First-principles data

Within MACE-MPA-0 (machine-learned potential), Pd2Cd3HgAl2 (Pm) is found to have a volume of the conventional unit cell of 156.3 Å³, a number of atoms in the cell of 8 and a volume per atom of 19.53 Å³.

Within PBEsol, B3 BeS is found to have a volume of the conventional unit cell of 113.1 Å³ and a number of formula units Z of 4.

AuAg4Sn (C2/m) was studied in r2SCAN+rVV10, where its volume of the conventional unit cell (12 atoms) equals 215.3 Å³.

Within PBE, Cs2ZrTe3 (Cmcm, No. 63) is found to have a volume of the conventional unit cell (Z = 4) of 1369 Å³ and a volume per atom of 57.04 Å³.

MoB2 (Pmmn, No. 59) was studied in MACE-MPA-0 (machine-learned potential), where its volume of the conventional unit cell equals 56.57 Å³, its number of formula units Z equals 2 and its volume per atom equals 9.428 Å³.

Within SOGGA11, Hf3Zr2WN6 (P3m1, No. 156) is found to have a volume of the conventional unit cell of 136.3 Å³, a number of formula units Z of 1 and a volume per atom of 11.36 Å³.

Ge3Ir2Te3 (R-3, No. 148) was studied in r2SCAN+rVV10, where its volume of the conventional unit cell (hexagonal axes, 48 atoms) equals 1086 Å³.

PtPd3Te8 (P-3m1) was studied in r²SCAN, where its volume of the conventional unit cell (Z = 1) equals 301.9 Å³.

Within SevenNet-l3i5 (machine-learned potential), ordered Mg0.25Hg0.75Se (Amm2, No. 38) is found to have a volume of the conventional unit cell (16 atoms) of 480.8 Å³.

Within PBEsol, ScAlO3 (R3c) is found to have a volume of the conventional unit cell (hexagonal axes) of 292.2 Å³, a number of atoms in the cell of 30 and a volume per atom of 9.740 Å³.

In3GaAlP5 (Cm, No. 8) was studied in SevenNet-l3i5 (machine-learned potential), where its volume of the conventional unit cell equals 481.9 Å³ and its number of formula units Z equals 2.

Bi2Te3 (R-3c, No. 167) was studied in PET-OMat-S+D3(BJ) (machine-learned potential), where its volume of the conventional unit cell (hexagonal axes, 30 atoms) equals 1123 Å³.

Within MACE-MPA-0 (machine-learned potential), Si2GeSn (P3m1, No. 156) is found to have a volume of the conventional unit cell of 98.06 Å³, a number of formula units Z of 1 and a volume per atom of 24.52 Å³.

Within PBEsol, YNi2Si2 (I4/mmm, No. 139) is found to have a volume of the conventional unit cell of 145.6 Å³ and a number of formula units Z of 2.

Mn6Co5Ga (Cmmm, No. 65) was studied in PET-OMat-S (machine-learned potential), where its volume of the conventional unit cell (Z = 2) equals 290.6 Å³.

Sc4Se4S (I4/m, No. 87) was studied in PBEsol, where its volume of the conventional unit cell (Z = 2) equals 372.1 Å³.

Sn7C3 (Imm2, No. 44) was studied in PBEsol, where its volume of the conventional unit cell equals 443.0 Å³ and its number of atoms in the cell equals 20.

Within r²SCAN, Zr4Ti4Re (R3) is found to have a volume of the conventional unit cell (hexagonal axes) of 528.1 Å³ and a number of atoms in the cell of 27.

Within PBEsol, Mg4SiGeO8 (Pmc21) is found to have a volume of the conventional unit cell of 298.0 Å³ and a number of formula units Z of 2.

Within PBEsol, Nb2Mo3 (C2/m) is found to have a volume of the conventional unit cell (10 atoms) of 160.7 Å³ and a volume per atom of 16.07 Å³.

Within HSE06, Na5ScHf2S8 (C2/m) is found to have a volume of the conventional unit cell (Z = 2) of 656.0 Å³.

Within r²SCAN, Ba3AgSn (P2_1/m, No. 11) is found to have a volume of the conventional unit cell of 408.3 Å³, a number of formula units Z of 2 and a volume per atom of 40.83 Å³.

Within LDA, B2 NiTi (Pm-3m, No. 221) is found to have a volume of the conventional unit cell (2 atoms) of 25.38 Å³.

Within r2SCAN+rVV10, URuSb (P-62m, No. 189) is found to have a volume of the conventional unit cell of 187.7 Å³, a number of atoms in the cell of 9 and a volume per atom of 20.85 Å³.

m-HfO2 was studied in PET-OMAD-S (machine-learned potential), where its volume of the conventional unit cell equals 135.9 Å³ and its number of atoms in the cell equals 12.

Within rev-vdW-DF2, SrIn5 (P6/mmm, No. 191) is found to have a volume of the conventional unit cell of 169.5 Å³ and a number of atoms in the cell of 6.

Within PBEsol, Hf3NbN3 (R3m, No. 160) is found to have a volume of the conventional unit cell (hexagonal axes) of 267.7 Å³ and a number of atoms in the cell of 21.

Within PBEsol, HfWN2 (P4/mmm, No. 123) is found to have a volume of the conventional unit cell (4 atoms) of 42.71 Å³.

Within SG4, Nb3Pd4 (I4/mmm, No. 139) is found to have a volume of the conventional unit cell (Z = 2) of 222.7 Å³.

K4CdP2 (R-3m) was studied in SevenNet-l3i5 (machine-learned potential), where its volume of the conventional unit cell (hexagonal axes, 21 atoms) equals 769.2 Å³.

Ni2MnTe3 (P6_3/mmc, No. 194) was studied in r2SCAN+rVV10, where its volume of the conventional unit cell (12 atoms) equals 243.0 Å³ and its volume per atom equals 20.25 Å³.

Within HSE06, Cr2MoVN4 (P3m1) is found to have a volume of the conventional unit cell (Z = 1) of 67.97 Å³.